Task: estimate the r2SCAN+rVV10 result for SeF4 in P212121.
Answer: elastic tensor component C44 1.3 GPa, elastic tensor component C55 4.4 GPa and elastic tensor component C66 10.9 GPa

Task: estimate the r²SCAN result for orthorhombic MnScInS4 in Imma, #74.
Answer: elastic tensor component C44 37.7 GPa, elastic tensor component C55 37.6 GPa and elastic tensor component C66 16.9 GPa

Q: What does r²SCAN give for defect chalcopyrite ZnGa2Se4?
A: The elastic tensor component C11 is 66.0 GPa, the elastic tensor component C12 is 30.5 GPa, the elastic tensor component C13 is 34.3 GPa, the elastic tensor component C33 is 70.3 GPa, the elastic tensor component C44 is 38.4 GPa and the elastic tensor component C66 is 37.4 GPa.

Q: What does r²SCAN give for monoclinic La2MnVS6 in P2_1/c, #14?
A: The elastic tensor component C11 is 99.8 GPa, the elastic tensor component C12 is 63.4 GPa, the elastic tensor component C13 is 56.1 GPa, the elastic tensor component C22 is 117 GPa, the elastic tensor component C23 is 55.7 GPa and the elastic tensor component C33 is 150 GPa.